Calculated properties

1. ScZrPt4Ga2 in No. 187: r2SCAN (remark: metallic, and in good metals electrons carry most of the heat) bulk modulus divided by modulus of rigidity 3.04, longitudinal elastic wave velocity (vl) 4.47 km/s, speed of sound (transverse waves) 2.13 km/s, mean sound velocity vm 2.40 km/s, Debye temp. 277 K, κL,min 0.73 W/m-K
2. Au2Zn8Sn in No. 12: r2SCAN lightness in the CIE L*a*b* color space 95, a* (CIELAB colour) 0.00, CIELAB yellow-blue coordinate b* 1, CIELAB chroma C* 1